AlV$_{2}$ [#63] by PET-OMat-S (machine-learned potential) => volume 14.0 Å³/atom
MnMg$_{2}$Te$_{3}$ [#9] by r2SCAN+rVV10 => electron density of states mass 1.3 m_e, effective density of conduction states at 300 K 3.6e+19 per cm³, distance to the next conduction band of its spin 0.03 eV, hole mass 1.7 m_e, hole density of states mass 4.9 m_e, effective density of valence states at 300 K 2.7e+20 per cm³
LiInRh4O8 [F-43m] by GW (G0W0 from r2SCAN) => quasiparticle weight at valence top 0.71, quasiparticle weight at conduction bottom 0.76
La2NiIr3Ga4 [P-4m2] by DFT (r2SCAN) => states at the Fermi level per eV per atom of its element (La 5d) 0.58, states at the Fermi level per eV per atom of its element (La 4f) 0.088, states at the Fermi level per eV per atom of its element (Ni 3d) 0.51, states at the Fermi level per eV per atom of its element (Ir 5d) 0.47, states at the Fermi level per eV per atom of its element (Ga 4s) 0.061, states at the Fermi level per eV per atom of its element (Ga 4p) 0.39
MoTaZn$_{2}$O$_{6}$ [#11] by r2SCAN+U => elastic constant (C11) 318 GPa, elastic constant (C12) 123 GPa, elastic constant (C13) 149 GPa, elastic constant (C22) 340 GPa, elastic constant (C23) 125 GPa, elastic constant (C33) 328 GPa
Np$_{2}$AgLi$_{3}$S$_{6}$ [#12] by DFT (r2SCAN) => band centre from the valence band top (filled shells, S 3p) -2.86 eV
CrVO4-type indium phosphate, Cl on the O site, 8f site at (0, 0.25, 0.06), most favorable growth conditions for the defect by r2SCAN with HSE06 band edges => formation energy with Fermi level at valence band top (charge +1) -0.97 eV, formation energy with Fermi level at valence band top (charge 0) 2.88 eV, formation energy with Fermi level at valence band top (charge -1) 7.18 eV
TaGdNaKO$_{5}$ [#129] by DFT (r2SCAN) => effective density of valence states at 300 K 5.9e+19 per cm³, distance to the next valence band of its spin 0.62 eV, distance to the valence top of the other spin 0.57 eV